Computed values

With r2SCAN+rVV10, we obtain for amorphous arsenic-selenium (5 at.% As and 95 at.% Se) (remark: a learned potential made the glass) a specific heat capacity in the harmonic approximation at 500 K of 0.311 J g⁻¹ K⁻¹ and a specific heat capacity in the harmonic approximation at 600 K of 0.313 J g⁻¹ K⁻¹.
Calculations on the strontium lead bromide SrPb5Br12 (C2/m) with r2SCAN+rVV10 yield an electron effective mass m_e* along the a direction of 0.38 m_0 and an effective mass of electrons along the crystallographic b axis of 0.38 m_0.
Calculations on the monoclinic Cu2SiS3(010)/tetragonal CuGaS2(110) interface with r2SCAN+rVV10 with HSE06 band edges yield a valence-band offset (film minus the substrate) of 0.403 eV and a conduction-band offset (film minus the substrate) of 0.725 eV.
With r2SCAN shifted to the HSE06 gap, we obtain for CeLiOS (P4/nmm) a direct absorption onset at α = 1 μm⁻¹ of 3.15 eV, a calculated E_onset − E_g of 0.25 eV, a direct absorption onset at α = 10 μm⁻¹ of 5.99 eV, a coefficient of direct absorption for 589 nm light of 0.00 per μm and an ideal solar conversion efficiency of a 0.5 micron thick PV cell without phonon-assisted absorption of 3.0 %.
With r²SCAN, we obtain for TiCr2Ir3 intermetallic (Cmmm) a crystallographic density D_x of 14.36 g/cm³, a formation energy with respect to competing phases of 18 meV/atom, a cohesion energy of 6.01 eV per atom and a total DOS at the Fermi energy of 0.76 per eV per atom.
Calculations on a Cl dopant on a Se site (ClSe) in AgP2ScSe6 (P-31c) with r2SCAN+rVV10 with HSE06 band edges yield a number of unpaired electrons in the +1 charge state of 0.00, a number of unpaired electrons in the 0 charge state of 1 and a number of unpaired electrons in the -1 charge state of 0.00.
With r²SCAN, we obtain for Ca2IrPd3Sn4 (P-4m2) a stiffness matrix element C11 of 114 GPa, a stiffness matrix element C12 of 58.3 GPa, a stiffness matrix element C13 of 87.9 GPa, a stiffness matrix element C33 of 142 GPa, a stiffness matrix element C44 of 27.8 GPa and a stiffness matrix element C66 of 23.3 GPa.
With r²SCAN, we obtain for the yttrium germanide Y5Ge3 (I4/mcm) a bulk resistivity times mean free path along the axis where the product is largest of 43.4 ×10⁻¹⁶ Ω m² and a spin polarisation of the current of 11 %.
With r²SCAN, we obtain for the (210) surface of RhSSb (P2_13) (top layer 2 Sb, then 2 Rh, from the bulk band edges) a surface electron affinity (EA) of 4.1 eV.
Calculations on Ca6EuO17P4 (R-3m) with r²SCAN yield a V_zz(Ca) of 2.62 ×10²¹ V/m², a η of the EFG at Ca of 0.49, a Ca NQCC (absolute value) of 2.59 MHz, a highest NQR transition frequency for Ca of 0.541 MHz, a V_zz(Eu) of 15.1 ×10²¹ V/m² and a η of the EFG at Eu of 0.00.
With r2SCAN+rVV10, we obtain for the titanium tantalum telluride TiTaTe4 (P2/m) a Te 5p electron count per atom (filled states) of 4.3 and an occupied Te 5p band center relative to the Fermi level of -3.12 eV.
Calculations on holes in scandium iridium germanide ScIrGe (Pnma) with HSE06 with spin–orbit coupling yield a Seebeck coefficient S at T = 900 K and doping concentration 1e+18 cm⁻³ of 16 uV/K, a Seebeck coefficient S at T = 900 K and doping concentration 1e+19 cm⁻³ of 18 uV/K, a Seebeck coefficient S at T = 900 K and doping concentration 1e+20 cm⁻³ of 32 uV/K and a Seebeck coefficient S at T = 900 K and doping concentration 1e+21 cm⁻³ of 75 uV/K.